orthorhombic Cd1 In1 Sc1 Se4 [P222]
functional: DFT-PBEsol
unit cell volume (7 atoms): 197.9 Å³

monoclinic Bi1 Fe2 O6 Sb1 [Cm]
functional: DFT-PBE
unit cell volume: 288.4 Å³
number of atoms in the cell: 20

rhombohedral Co1 Cs1 O8 Ru2 [R-3]
functional: r2SCAN+U
conventional cell volume (hexagonal axes): 610.2 Å³
number of formula units Z: 3

monoclinic ordered Cd0.5Zn0.5S0.5Se0.5 [Cm]
functional: Stillinger-Weber (force field)
volume of the conventional unit cell: 570.5 Å³
number of atoms in the cell: 24